Simulation summary

formula; space group; method; result
MnHC2O3; P2_1/c, no. 14; r²SCAN; "T_MF 47 K; Weiss constant θ -68 K; energy width of the spin-wave spectrum 5.7 meV; spin-wave velocity along the fastest direction 1.2 km/s"
Pu2AgKCl8; P2/m, no. 10; r2SCAN+U; magnitude of m_s(Pu) with SOC 4.53 μB